First-principles data

| formula | symmetry | method | E_hull [meV/atom] | cohesive energy [eV atom⁻¹] | density [g/cc] | formation energy per atom including spin-orbit coupling [eV atom⁻¹] |
|---|---|---|---|---|---|---|
| CaAmV2O8 | I-4m2 | r²SCAN | 8 | 5.93 | 5.25 | -2.927 |